Simulation summary

Q: What does DFT (PBEsol) give for boron nitride (BN) (space group F-43m)?
A: The volume of the conventional unit cell (8 atoms) is 46.96 Å³ and the volume per atom is 5.870 Å³.

Task: estimate the DFT (PBEsol) result for BaMo6S8 Chevrel phase.
Answer: volume of the conventional unit cell (hexagonal axes) 846.0 Å³ and number of formula units Z 3